Simulation summary

Zn₄Pd₃MgLa₂ in P4̄m2 by r2SCAN meta-GGA → energy above hull 54 meV/atom, cohesive energy 3.36 eV/atom, states at Fermi level 0.49 per eV per atom, unenhanced Sommerfeld coefficient 11.6 mJ/(mol K²), density 7.37 g/cm³
TiHf₃N₂ in Amm2, under biaxial strain of +0.5% in the (001) plane by PBEsol+DMFT → electronic heat capacity coefficient γ 7.356 mJ/(mol K²)
Ir₅Rh₄Co in P4/mmm by r2SCAN meta-GGA → energy above hull 30 meV/atom, cohesive energy 6.21 eV/atom, states at Fermi level 1.07 per eV per atom, unenhanced Sommerfeld coefficient 25.3 mJ/(mol K²), density 17.37 g/cm³, formation energy with spin-orbit coupling -0.011 eV/atom
DyFe6Sn6 in Cmcm by r2SCAN meta-GGA → energy above hull 67 meV/atom, states at Fermi level 0.36 per eV per atom, unenhanced Sommerfeld coefficient 11.0 mJ/(mol K²), density 8.85 g/cm³, net moment without 4f moments 0.00 μB per formula unit